crystal & symmetry & system & theory & remark & surface semilocal ionisation energy [eV] & surface semilocal electron affinity [eV] \\
\hline
HoAsO₄(100) & I4₁/amd, No. 141 & - & r²SCAN+rVV10 & 4f levels left out & 8.29 & 3.47 \\
Be₂PoTe(110) & I4̄2d, No. 122 & - & r²SCAN+rVV10 & - & 5.03 & 3.15 \\
Ga₇RhO₁₁F₂(001) & C2/m, No. 12 & - & r²SCAN+rVV10 & - & 8.67 & 6.94 \\
Ca2GeO4 & Pnma & (100) surface, atoms: as cut & r²SCAN+rVV10 & - & 3.97 & -0.30 \\
WO(PO4)F & P-1 & (100) surface & r²SCAN+rVV10 & - & 9.82 & 6.24 \\
Cu₃TaTe₂Se₂(010) & Cmm2, No. 35 & - & r²SCAN+rVV10 & - & 4.53 & 3.26 \\